r²SCAN + spin-orbit coupling gives holes in SrMgB2O5 (space group P21/c) (remark: The holes are so heavy that they may hop rather than move in bands, which the calculation assumes) a thermopower at 900 K for a doping level of 1e+18 cm⁻³ of 826 μV/K, a thermopower at 900 K for a doping level of 1e+19 cm⁻³ of 628 μV/K, a thermopower at 900 K for a doping level of 1e+20 cm⁻³ of 429 μV/K and a thermopower at 900 K for a doping level of 1e+21 cm⁻³ of 232 μV/K. r²SCAN + spin-orbit coupling gives holes in Al2AsP (space group I-42d) a thermopower at 900 K for a doping level of 1e+18 cm⁻³ of 720 μV/K, a thermopower at 900 K for a doping level of 1e+19 cm⁻³ of 522 μV/K, a thermopower at 900 K for a doping level of 1e+20 cm⁻³ of 328 μV/K and a thermopower at 900 K for a doping level of 1e+21 cm⁻³ of 152 μV/K. r²SCAN + spin-orbit coupling gives electron carriers in Rb2Mg(H2P2O7)2·2H2O (space group P-1) a thermopower at 900 K for a doping level of 1e+18 cm⁻³ of -551 μV/K, a thermopower at 900 K for a doping level of 1e+19 cm⁻³ of -354 μV/K and a thermopower at 900 K for a doping level of 1e+20 cm⁻³ of -170 μV/K. HSE06 + spin-orbit coupling gives holes in LiCl·H2O (space group Cmcm) a thermopower at 900 K for a doping level of 1e+18 cm⁻³ of 881 μV/K, a thermopower at 900 K for a doping level of 1e+19 cm⁻³ of 682 μV/K, a thermopower at 900 K for a doping level of 1e+20 cm⁻³ of 484 μV/K and a thermopower at 900 K for a doping level of 1e+21 cm⁻³ of 288 μV/K. HSE06 + spin-orbit coupling predicts that electrons in Cu2HgSiSe4 (space group I-42m) has a thermopower at 900 K for a doping level of 1e+18 cm⁻³ of -379 μV/K, a thermopower at 900 K for a doping level of 1e+19 cm⁻³ of -204 μV/K and a thermopower at 900 K for a doping level of 1e+20 cm⁻³ of -114 μV/K. HSE06 + spin-orbit coupling predicts that holes in MgCdZn2Te4 (space group I-42m) has a thermopower at 900 K for a doping level of 1e+18 cm⁻³ of 636 μV/K, a thermopower at 900 K for a doping level of 1e+19 cm⁻³ of 438 μV/K, a thermopower at 900 K for a doping level of 1e+20 cm⁻³ of 248 μV/K and a thermopower at 900 K for a doping level of 1e+21 cm⁻³ of 97 μV/K. HSE06 + spin-orbit coupling predicts that electron carriers in bromargyrite (silver bromide) has a thermopower at 900 K for a doping level of 1e+18 cm⁻³ of -440 μV/K, a thermopower at 900 K for a doping level of 1e+19 cm⁻³ of -248 μV/K and a thermopower at 900 K for a doping level of 1e+20 cm⁻³ of -90 μV/K. r²SCAN + spin-orbit coupling predicts that electrons in BaSi2B2O8 (space group Pnma) has a thermopower at 900 K for a doping level of 1e+18 cm⁻³ of -555 μV/K, a thermopower at 900 K for a doping level of 1e+19 cm⁻³ of -358 μV/K and a thermopower at 900 K for a doping level of 1e+20 cm⁻³ of -173 μV/K. r²SCAN + spin-orbit coupling gives holes in stannite copper cadmium tin selenide (space group I-42m) (remark: The undoped crystal's own electrons and holes change the coefficient by 10 μV/K or more up to 10¹⁹ per cm³ at 300 K, up to 10²⁰ at 600 K and up to 10²⁰ at 900 K, and the second set's often at heavier doping and lower temperature too. Those values, of which some even have their sign reversed, hang on the gap, and on giving electrons and holes the same relaxation time. r2SCAN can close a real gap) a thermopower at 900 K for a doping level of 1e+18 cm⁻³ of -45 μV/K, a thermopower at 900 K for a doping level of 1e+19 cm⁻³ of -15 μV/K, a thermopower at 900 K for a doping level of 1e+20 cm⁻³ of 197 μV/K and a thermopower at 900 K for a doping level of 1e+21 cm⁻³ of 153 μV/K. r²SCAN + spin-orbit coupling predicts that electron carriers in KBBF (space group R32) has a thermopower at 900 K for a doping level of 1e+18 cm⁻³ of -568 μV/K, a thermopower at 900 K for a doping level of 1e+19 cm⁻³ of -371 μV/K and a thermopower at 900 K for a doping level of 1e+20 cm⁻³ of -184 μV/K. r²SCAN + spin-orbit coupling predicts that electron carriers in Mg2HgZnS4 (space group I-42m) has a thermopower at 900 K for a doping level of 1e+18 cm⁻³ of -454 μV/K, a thermopower at 900 K for a doping level of 1e+19 cm⁻³ of -261 μV/K and a thermopower at 900 K for a doping level of 1e+20 cm⁻³ of -103 μV/K. r²SCAN + spin-orbit coupling gives electron carriers in ammonium beryllium phosphate (space group Pna21) a thermopower at 900 K for a doping level of 1e+18 cm⁻³ of -558 μV/K, a thermopower at 900 K for a doping level of 1e+19 cm⁻³ of -360 μV/K and a thermopower at 900 K for a doping level of 1e+20 cm⁻³ of -175 μV/K. r²SCAN + spin-orbit coupling predicts that electron carriers in Ag3NbS4 (space group P-43m) has a thermopower at 900 K for a doping level of 1e+18 cm⁻³ of -762 μV/K, a thermopower at 900 K for a doping level of 1e+19 cm⁻³ of -563 μV/K, a thermopower at 900 K for a doping level of 1e+20 cm⁻³ of -365 μV/K and a thermopower at 900 K for a doping level of 1e+21 cm⁻³ of -170 μV/K. HSE06 + spin-orbit coupling gives electron carriers in LaMgGa (space group P-62m) a thermopower at 900 K for a doping level of 1e+18 cm⁻³ of -2 μV/K, a thermopower at 900 K for a doping level of 1e+19 cm⁻³ of -3 μV/K, a thermopower at 900 K for a doping level of 1e+20 cm⁻³ of -15 μV/K and a thermopower at 900 K for a doping level of 1e+21 cm⁻³ of -67 μV/K. HSE06 + spin-orbit coupling predicts that holes in scandium zirconate (space group P1) (remark: The holes are so heavy that they may hop rather than move in bands, which the calculation assumes) has a thermopower at 900 K for a doping level of 1e+18 cm⁻³ of 809 μV/K, a thermopower at 900 K for a doping level of 1e+19 cm⁻³ of 610 μV/K, a thermopower at 900 K for a doping level of 1e+20 cm⁻³ of 412 μV/K and a thermopower at 900 K for a doping level of 1e+21 cm⁻³ of 214 μV/K. r²SCAN + spin-orbit coupling gives electron carriers in Y2AgAuO4 (space group P-6m2) a thermopower at 900 K for a doping level of 1e+18 cm⁻³ of -637 μV/K, a thermopower at 900 K for a doping level of 1e+19 cm⁻³ of -439 μV/K, a thermopower at 900 K for a doping level of 1e+20 cm⁻³ of -247 μV/K and a thermopower at 900 K for a doping level of 1e+21 cm⁻³ of -104 μV/K. HSE06 + spin-orbit coupling gives holes in CaSn4Se5 (space group Immm) a thermopower at 900 K for a doping level of 1e+18 cm⁻³ of 69 μV/K, a thermopower at 900 K for a doping level of 1e+19 cm⁻³ of 177 μV/K and a thermopower at 900 K for a doping level of 1e+20 cm⁻³ of 153 μV/K. r²SCAN + spin-orbit coupling predicts that electron carriers in Sn2Nb2O7 (space group C2/m) has a thermopower at 900 K for a doping level of 1e+18 cm⁻³ of -800 μV/K, a thermopower at 900 K for a doping level of 1e+19 cm⁻³ of -602 μV/K, a thermopower at 900 K for a doping level of 1e+20 cm⁻³ of -404 μV/K and a thermopower at 900 K for a doping level of 1e+21 cm⁻³ of -213 μV/K. r²SCAN + spin-orbit coupling gives electron carriers in zinc tetraphosphide (space group P41212) (remark: The undoped crystal's own electrons and holes change the coefficient by 10 μV/K or more up to 10¹⁸ per cm³ at 900 K, and the second set's often at heavier doping and lower temperature too. Those values hang on the gap, and on giving electrons and holes the same relaxation time. r2SCAN usually makes a gap too narrow. HSE06 gives these bands a gap of 1.55 eV) a thermopower at 900 K for a doping level of 1e+18 cm⁻³ of -446 μV/K, a thermopower at 900 K for a doping level of 1e+19 cm⁻³ of -561 μV/K, a thermopower at 900 K for a doping level of 1e+20 cm⁻³ of -370 μV/K and a thermopower at 900 K for a doping level of 1e+21 cm⁻³ of -180 μV/K. r²SCAN + spin-orbit coupling predicts that electron carriers in Sr2Ca3P4 (space group P21/c) (remark: The undoped crystal's own electrons and holes change the coefficient by 10 μV/K or more up to 10¹⁸ per cm³ at 900 K, and the second set's often at heavier doping and lower temperature too. Those values hang on the gap, and on giving electrons and holes the same relaxation time. r2SCAN usually makes a gap too narrow. HSE06 gives these bands a gap of 1.53 eV) has a thermopower at 900 K for a doping level of 1e+18 cm⁻³ of -511 μV/K, a thermopower at 900 K for a doping level of 1e+19 cm⁻³ of -575 μV/K, a thermopower at 900 K for a doping level of 1e+20 cm⁻³ of -382 μV/K and a thermopower at 900 K for a doping level of 1e+21 cm⁻³ of -179 μV/K. HSE06 + spin-orbit coupling gives electron carriers in MgGaAlTe2Se2 (space group P1) a thermopower at 900 K for a doping level of 1e+18 cm⁻³ of -614 μV/K, a thermopower at 900 K for a doping level of 1e+19 cm⁻³ of -417 μV/K, a thermopower at 900 K for a doping level of 1e+20 cm⁻³ of -233 μV/K and a thermopower at 900 K for a doping level of 1e+21 cm⁻³ of -95 μV/K. HSE06 + spin-orbit coupling predicts that electrons in Bi2GeTe4 (space group R-3m) has a thermopower at 900 K for a doping level of 1e+18 cm⁻³ of 53 μV/K, a thermopower at 900 K for a doping level of 1e+19 cm⁻³ of 4 μV/K and a thermopower at 900 K for a doping level of 1e+20 cm⁻³ of -131 μV/K. HSE06 + spin-orbit coupling predicts that holes in Ba3Sn2 (space group P43212) has a thermopower at 900 K for a doping level of 1e+18 cm⁻³ of -116 μV/K, a thermopower at 900 K for a doping level of 1e+19 cm⁻³ of 111 μV/K, a thermopower at 900 K for a doping level of 1e+20 cm⁻³ of 338 μV/K and a thermopower at 900 K for a doping level of 1e+21 cm⁻³ of 156 μV/K. r²SCAN + spin-orbit coupling gives electrons in TiCoP (space group Pnma) (remark: The undoped crystal's own electrons and holes change the coefficient by 10 μV/K or more up to 10²⁰ per cm³ at 300 K, up to 10²¹ at 600 K and up to 10²¹ at 900 K, and the second set's often at heavier doping and lower temperature too. Those values, of which some even have their sign reversed, hang on the overlap, and on giving electrons and holes the same relaxation time. r2SCAN can close a real gap. HSE06 gives these bands no gap) a thermopower at 900 K for a doping level of 1e+18 cm⁻³ of -9 μV/K, a thermopower at 900 K for a doping level of 1e+19 cm⁻³ of -9 μV/K, a thermopower at 900 K for a doping level of 1e+20 cm⁻³ of -12 μV/K and a thermopower at 900 K for a doping level of 1e+21 cm⁻³ of -35 μV/K. r²SCAN + spin-orbit coupling gives holes in Ca4(CN2)N2 (space group Pnma) a thermopower at 900 K for a doping level of 1e+18 cm⁻³ of 802 μV/K, a thermopower at 900 K for a doping level of 1e+19 cm⁻³ of 604 μV/K, a thermopower at 900 K for a doping level of 1e+20 cm⁻³ of 406 μV/K and a thermopower at 900 K for a doping level of 1e+21 cm⁻³ of 208 μV/K. r²SCAN + spin-orbit coupling predicts that electron carriers in NaScS2 (space group R-3m) has a thermopower at 900 K for a doping level of 1e+18 cm⁻³ of -731 μV/K, a thermopower at 900 K for a doping level of 1e+19 cm⁻³ of -533 μV/K, a thermopower at 900 K for a doping level of 1e+20 cm⁻³ of -337 μV/K and a thermopower at 900 K for a doping level of 1e+21 cm⁻³ of -158 μV/K. r²SCAN + spin-orbit coupling predicts that electron carriers in beta-beryllium hydroxide has a thermopower at 900 K for a doping level of 1e+18 cm⁻³ of -556 μV/K, a thermopower at 900 K for a doping level of 1e+19 cm⁻³ of -359 μV/K and a thermopower at 900 K for a doping level of 1e+20 cm⁻³ of -174 μV/K. r²SCAN + spin-orbit coupling gives holes in SrAl2(P2O7)2 (space group P-1) (remark: The holes are so heavy that they may hop rather than move in bands, which the calculation assumes) a thermopower at 900 K for a doping level of 1e+18 cm⁻³ of 822 μV/K, a thermopower at 900 K for a doping level of 1e+19 cm⁻³ of 624 μV/K, a thermopower at 900 K for a doping level of 1e+20 cm⁻³ of 425 μV/K and a thermopower at 900 K for a doping level of 1e+21 cm⁻³ of 226 μV/K. r²SCAN + spin-orbit coupling gives holes in CeHf7O16 (space group P1) a thermopower at 900 K for a doping level of 1e+18 cm⁻³ of 794 μV/K, a thermopower at 900 K for a doping level of 1e+19 cm⁻³ of 595 μV/K, a thermopower at 900 K for a doping level of 1e+20 cm⁻³ of 398 μV/K and a thermopower at 900 K for a doping level of 1e+21 cm⁻³ of 205 μV/K. HSE06 + spin-orbit coupling predicts that electron carriers in cubic hafnium tungstate has a thermopower at 900 K for a doping level of 1e+18 cm⁻³ of -778 μV/K, a thermopower at 900 K for a doping level of 1e+19 cm⁻³ of -579 μV/K, a thermopower at 900 K for a doping level of 1e+20 cm⁻³ of -380 μV/K and a thermopower at 900 K for a doping level of 1e+21 cm⁻³ of -176 μV/K. DFT-HSE06 predicts that holes in ErHCl (space group R-3m) has a thermopower at 900 K for a doping level of 1e+18 cm⁻³ of -33 μV/K, a thermopower at 900 K for a doping level of 1e+19 cm⁻³ of -32 μV/K, a thermopower at 900 K for a doping level of 1e+20 cm⁻³ of -28 μV/K and a thermopower at 900 K for a doping level of 1e+21 cm⁻³ of 16 μV/K. r²SCAN + spin-orbit coupling predicts that electron carriers in wurtzite zinc sulfide (space group P63mc) has a thermopower at 900 K for a doping level of 1e+18 cm⁻³ of -434 μV/K, a thermopower at 900 K for a doping level of 1e+19 cm⁻³ of -241 μV/K and a thermopower at 900 K for a doping level of 1e+20 cm⁻³ of -89 μV/K.